compound & symmetry & theory & unit cell volume (Z = 1) [Å³] \\
\hline
Hf$_3$ZnN & Pm$\bar{3}$m & revTPSS & 82.00 \\